Calculations on Ca2IrSi3 (No. 191) with r²SCAN yield a bulk modulus B0 of 79 GPa.
With r²SCAN, we obtain for BiInS2Se (No. 11) a magnetic moment per atom of 0.0 μB/atom.
With r²SCAN+rVV10, we obtain for BiCdO2At (P21/m) an electron effective mass mn* (density of states) of 0.52 m_0, an effective density of states in the conduction band at 300 K of 9.4e+18 per cm³, an energy separation between the two lowest conduction bands of 1.44 eV, a hole effective mass mp* of 1.1 m_0, a mdh* of 2.3 m_0 and a hole effective density of states (Nv) at 300 K of 8.8e+19 per cm³.
With r²SCAN, we obtain for Mo11W (No. 71) an imaginary dielectric function ε2 (interband only) at 0.5 eV of 18, an imaginary dielectric function ε2 (interband only) at 0.75 eV of 20, an imaginary dielectric function ε2 (interband only) at 1 eV of 21, an imaginary dielectric function ε2 (interband only) at 1.25 eV of 19, an imaginary dielectric function ε2 (interband only) at 1.5 eV of 21 and an imaginary dielectric function ε2 (interband only) at 2 eV of 30.
With r²SCAN, we obtain for PtRuTi2 (No. 123) a Ti-3d N(EF) per eV per Ti atom of 1.40, a Ru-4d N(EF) per eV per Ru atom of 0.45 and a Pt-5d N(EF) per eV per Pt atom of 0.49.
With r²SCAN, we obtain for AsO4Pt (No. 109) a first-neighbor distance r(As–O) of 1.88 Å and a first-neighbor distance r(Pt–O) of 2.01 Å.
With r²SCAN+SOC, we obtain for the (100) face of Mo10W (No. 12) (14.3 Å thin film) an electron work function of 4.3 eV.
With r²SCAN, we obtain for the Sc-on-Ga or Sc-on-In substitutional defect at the interface of In0.5Ga0.5P on (001) GaAs (0.78 x 10^14 cm^-2) a bulk-to-interface segregation energy ΔE_seg (GaAs bulk reference) of -0.33 eV, a bulk-to-interface segregation energy ΔE_seg (In0.5Ga0.5P bulk reference) of 0.12 eV and a change in band lineup (In0.5Ga0.5P minus GaAs) of 0.01 eV.